First-principles data

Within r2SCAN, K6NaMg7H8F13 (Pmm2, No. 25) is found to have a holes' least distance to the next band, among the states near their edge of 1.67 eV and a distance from the holes' edge to the other spin's of 0.00 eV.